DFT results

CuTe on AlN(0001̄) was studied in r2SCAN with HSE06 band edges (remark: this method failed its lab check), where its Schottky barrier height for electrons equals 3.43 eV and its Schottky barrier height for holes equals 2.18 eV.

an a-SiO₂/largely crystalline HfO₂ stack with a dipole layer of 75% Ra/25% Ta oxide was studied in r2SCAN meta-GGA (remark: a learned potential made the glass), where its Vth shift equals -0.951 V, its increase in stack thickness equals 3.650 Å and its energy difference ΔE per cation relative to the parent oxide crystal equals -1.157 eV.

Ca₂NiPt₃As₄ [P4̄m2] was studied in r2SCAN meta-GGA, where its Re εr at 633 nm wavelength equals -5.8 and its imaginary part of the dielectric constant at a wavelength of 633 nm equals 12.

Within r2SCAN meta-GGA, SrMg2In9 [P4/mmm] (remark: metallic, and in good metals electrons carry most of the heat) is found to have a B/G of 3.51, a longitudinal wave velocity of 3.03 km/s, a shear sound velocity of 1.38 km/s, an average sound velocity of 1.55 km/s, a ΘD of 157 K and a minimal lattice thermal conductivity (k_min) of 0.37 W/(m·K).

Within PBE0, a defect pair of W on the In site and Ga on the Zn site in InGaZnO₄ [P2/m] (alloy in an ordered configuration) (remark: Ga_Zn–W_In(+4) may not be converged) is found to have a transition level ε(+3/+4) measured from the VBM of 2.29 eV.

Within r2SCAN meta-GGA, V₆FeGa [Pm3̄] is found to have an orbital-resolved DOS at EF for V 3d (eV⁻¹ per V atom) of 0.71, an orbital-resolved DOS at EF for Fe 3d (eV⁻¹ per Fe atom) of 0.43, an orbital-resolved DOS at EF for Ga 4s (eV⁻¹ per Ga atom) of 0.015 and an orbital-resolved DOS at EF for Ga 4p (eV⁻¹ per Ga atom) of 0.096.

Ca2Cu9Au [P-6m2] was studied in r2SCAN meta-GGA, where its resistivity ρ at 300 K equals 7 μΩ-cm.

Within r2SCAN meta-GGA, ZrNbHgC [P-3m1] is found to have a dNN(Nb–C) of 2.19 Å, a dNN(Zr–C) of 2.28 Å and a dNN(Nb–Hg) of 3.05 Å.

BaHf(BO₃)₂ [R3̄] was studied in DD-r2SCANH with spin-orbit coupling, where its theoretical electronic band gap equals 8.4 eV.

Within r2SCAN with HSE06 band edges, Bi on the Pb site in ordered PbZr₀.₂₅Ti₀.₇₅O₃ [I4mm] (at the chemical potential limit most favorable to the defect) (remark: further charges may be stable) is found to have a formation energy at the VBM for charge state +1 of -1.73 eV.

Within r2SCAN meta-GGA, LiTlCuF₆ [P3̄1c] is found to have an energy above hull (E_hull) of 22 meV/atom, an energy of cohesion of 3.63 eV atom⁻¹, a volumetric mass density of 5.96 g/cm³ and a formation energy E_f calculated with spin–orbit coupling (SOC) of -2.193 eV atom⁻¹.

RbTl₂Zn₂F₇ [I4/mmm] was studied in r2SCAN meta-GGA, where its maximum phonon wavenumber equals 488 cm-1 and its zone-center wavenumber νLO of the highest longitudinal mode equals 434 cm-1.

Y4RhCu2Zn [R-3m] was studied in r2SCAN meta-GGA, where its plasma frequency equals 4.41 eV, its Fermi velocity vF (rms) equals 5.04 ×10⁵ m/s, its ρ·λ equals 13.3 ×10⁻¹⁶ Ω m², its smallest principal plasma frequency equals 4.15 eV, its max. plasma freq. equals 4.53 eV and its ρ0λ along the best axis equals 12.6 ×10⁻¹⁶ Ω m².

NiLi₂CuO₄ [P2/m] was studied in PBEsol+DMFT, where its largest long-lived d-shell local moment in the paramagnetic state equals 1.733 Bohr magnetons and its largest instantaneous d-shell magnetic moment equals 1.798 Bohr magnetons.

a NaCl(100) [Fm3̄m]/Na₂S(111) [Fm3̄m] stack was studied in r2SCAN+rVV10 with HSE06 band edges, where its hole barrier from NaCl into Na₂S equals -2.55 eV and its electron barrier from Na₂S into NaCl equals 0.551 eV.

C₁₂H₁₈N₂O₂ [P2₁/c] was studied in r2SCAN+rVV10, where its energy above hull (E_hull) equals 110 meV/atom, its energy of cohesion equals 4.65 eV atom⁻¹ and its volumetric mass density equals 1.46 g/cm³.

Within r2SCAN meta-GGA, NdCuGe2 [Cmcm] is found to have an unscreened Drude plasma frequency ħω_p of 3.59 eV, a smallest eigenvalue of the unscreened plasma frequency tensor of 2.72 eV, a first (lowest) plasmon energy of 15.14 eV, a localized surface plasmon resonance quality factor −ε1/ε2 at 633 nm of 0.17, an opaque-surface solar absorptance α_sol of 39 % and a fraction of daylight transmitted by a 10-nm-thick film of 22 %.

Sr₃GeS₄ [Pmm2] was studied in r2SCAN+rVV10, where its me* (DOS) equals 1.5 m_0, its effective conduction band density of states (300 K) equals 4.8e+19 cm⁻³, its energy distance from the lowest conduction band to the next equals 1.74 eV, its effective hole mass equals 0.76 m_0, its DOS effective mass m*_DOS (holes) equals 1.5 m_0 and its effective DOS Nv (T = 300 K) equals 4.8e+19 cm⁻³.

Within DFT (PBEsol), ZnSc₄As₄S [R3m] is found to have a harmonic mean of the directional hole effective masses of 2.032 m_0.

MnPt5Ag2 [I4/mmm] was studied in r2SCAN meta-GGA, where its ⟨V_Bader⟩(Mn) equals 9.5 Å^3, its ⟨V_Bader⟩(Pt) equals 17.1 Å^3 and its ⟨V_Bader⟩(Ag) equals 14.8 Å^3.

Within r2SCAN+rVV10 and r2SCAN, Sr₂OI₂ [Ibam] is found to have a strongest IR peak position of 353 cm-1, an IIR of the strongest band of 632 km/mol, a total integrated IR intensity of 1739 km/mol and a highest polar longitudinal optical phonon frequency of 433 cm-1.

Li₃UTe₄ [P2/c] was studied in r2SCAN+rVV10 shifted to the HSE06 gap, where its refractive index in the long-wavelength limit equals 3.31, its high-frequency dielectric constant equals 11.0, its n at 589 nm equals 2.73, its long-wavelength Δn equals 0.267, its birefringence (λ = 589 nm) equals 0.246 and its direct-transition absorption onset at α = 1 × 10⁴ cm⁻¹ equals 0.91 eV.

As measured, Zr0.5Ti0.5O2 (Pbcn) has a refractive index of 2.2 (film, at 500 nm). ordered Zr₀.₅Ti₀.₅O₂ [I4₁md] was studied in r2SCAN shifted to the HSE06 gap, where its refractive index in the long-wavelength limit equals 2.25, its high-frequency dielectric constant equals 5.04, its n at 589 nm equals 2.33, its long-wavelength Δn equals 0.143, its birefringence (λ = 589 nm) equals 0.151 and its Abbe number equals 21.

Within r2SCAN+rVV10, a (221̄)-oriented surface of Hg₂ZnTe₃ [Cc] is found to have a surface energy of 0.4 J/m^2.